Formula  Symmetry  Method  Mean free path above which phonons carry half of the heat at 300 K (Boltzmann transport, r²SCAN) [nm]  Four-phonon contribution to the total scattering rate of heat-carrying phonons at 300 K (BTE, r2SCAN) [%]
GdAlO3 perovskite  -  DFT-r2SCAN  82.9  4.7
SrCaCoN2  C2/m  DFT-r2SCAN  33.6  5.3